Calculated properties

Q: What does r2SCAN+rVV10 give for Rb<sub>3</sub>NaU<sub>3</sub>Se<sub>8</sub> (C2/m)?
A: The magnetisation is 0.14 T.

Q: What does r²SCAN give for RhPt<sub>6</sub>Zn (P4/mmm)?
A: The magnetisation is 0.26 T and the spin polarisation at Fermi level is -10 %.

Q: What does r²SCAN give for Y<sub>3</sub>HfCo<sub>8</sub> (R3m)?
A: The magnetisation is 0.53 T and the spin polarisation at Fermi level is -33 %.

Task: estimate the r2SCAN+rVV10 result for C<sub>24</sub>H<sub>24</sub>O<sub>18</sub>Yb<sub>2</sub> (P-1).
Answer: magnetisation 0.035 T